First-principles data

Compound, Symmetry, Functional, Result
MnGa3Nb11WO36, "P1, no. 1", r²SCAN, unit-cell volume 629.2 Å³; number of atoms in the cell 52
AgAsO2, "C2/m, no. 12", AM05, unit-cell volume 245.0 Å³; number of formula units Z 4
ordered SnS0.5Se0.5, "R-3m, no. 166", GGA-PBE, unit-cell volume (hexagonal axes) 316.4 Å³; number of atoms in the cell 12
calcium niobium oxide (CaNbO3), "R3c, no. 161", r²SCAN, unit-cell volume (hexagonal axes) 372.3 Å³; number of atoms in the cell 30; volume per atom 12.41 Å³
ZnGaAsO, "Pca21, no. 29", GGA-PBEsol, unit-cell volume (16 atoms) 262.5 Å³
strontium bismuth oxide (Sr3Bi2O6), "R3c, no. 161", r²SCANh, unit-cell volume (hexagonal axes) 1182 Å³; number of atoms in the cell 66
Li-Ga-Sn compound LiGaSn, "Fmmm, no. 69", HSE06, unit-cell volume 523.4 Å³; number of formula units Z 8
EuY3Pd4Ge4, Pmmn, PBE+U, unit-cell volume 484.8 Å³; number of formula units Z 2; volume per atom 20.20 Å³
silver copper selenide, "P63/mmc, no. 194", PET-MAD-S 1.6 (machine-learned potential), unit-cell volume (Z = 2) 109.5 Å³
Nd-Ir compound Nd3Ir, "Pnma, no. 62", r²SCAN, unit-cell volume (Z = 4) 477.4 Å³
lithium strontium copper oxide (LiSr2CuO4), "P4/mmm, no. 123", r²SCAN, unit-cell volume 104.8 Å³; number of formula units Z 1
BaSrAl4Ga4, C2/m, MACE-MPA-0 (machine-learned potential), unit-cell volume 442.3 Å³; number of formula units Z 2
barium zirconium titanium oxide (Ba4ZrTi3O12), "R3m, no. 160", r²SCAN+rVV10, unit-cell volume (hexagonal axes) 790.2 Å³; number of atoms in the cell 60
Mg3RuO5, Cmcm, r²SCAN, unit-cell volume 360.4 Å³; number of atoms in the cell 36; volume per atom 10.01 Å³
YInGa2O6, R3, SevenNet-l3i5 (machine-learned potential), "unit-cell volume (hexagonal axes, Z = 3) 359.4 Å³; volume per atom 11.98 Å³"
InAlAsSb, Pmm2, r²SCAN, unit-cell volume 115.0 Å³; number of formula units Z 1; volume per atom 28.74 Å³
Fe3GaSi2, P6/mmm, r²SCAN, unit-cell volume 81.00 Å³; number of formula units Z 1
scandium bismuth selenide (Sc3Bi2Se), "Immm, no. 71", HSE06, unit-cell volume 295.6 Å³; number of formula units Z 2; volume per atom 24.63 Å³
Hf2Ta2TeS3Se4, Cm, rev-vdW-DF2, unit-cell volume 550.7 Å³; number of atoms in the cell 24
Pd-In-Tl-Ga compound Pd6In3Tl2Ga, "Cmmm, no. 65", HSE12s, unit-cell volume 421.4 Å³; number of formula units Z 2; volume per atom 17.56 Å³
Mo, Im-3m, GGA-PBEsol, unit-cell volume 30.69 Å³; number of atoms in the cell 2; volume per atom 15.34 Å³
Y2ON, P4/mmm, r²SCAN, unit-cell volume (4 atoms) 56.68 Å³
MgCd3S2Se2, "R3m, no. 160", r²SCAN, unit-cell volume (hexagonal axes) 504.0 Å³; number of formula units Z 3
M'-yttrium orthotantalate, "P2/c, no. 13", HSEsol, unit-cell volume (Z = 2) 143.2 Å³
barium strontium beryllium nitride (BaSrBe4N4), "I4/mcm, no. 140", r²SCAN+rVV10, unit-cell volume 504.4 Å³; number of formula units Z 4
strontium scandium sulfide (SrSc2S4), "Cmcm, no. 63", r²SCAN, unit-cell volume 608.7 Å³; number of atoms in the cell 28
Ti-V-Cr-Mn compound TiVCrMn, "P4mm, no. 99", r²SCAN, unit-cell volume (4 atoms) 50.38 Å³
Y-Bi compound Y2Bi, "I4/mmm, no. 139", r²SCAN, unit-cell volume 357.5 Å³; number of formula units Z 4; volume per atom 29.79 Å³
HfCrB4, Cmmm, r²SCAN, unit-cell volume 213.1 Å³; number of atoms in the cell 24
SrLaAuSTe2, Cmcm, PET-OMAD-S+D3(BJ) (machine-learned potential), unit-cell volume 635.0 Å³; number of formula units Z 4; volume per atom 26.46 Å³
ordered ZnTe0.75S0.25, "P-43m, no. 215", Stillinger-Weber (force field), unit-cell volume 208.7 Å³; number of atoms in the cell 8
SrFe2(P2O7)2, "P-1, no. 2", r²SCAN+U+rVV10, unit-cell volume (21 atoms) 253.1 Å³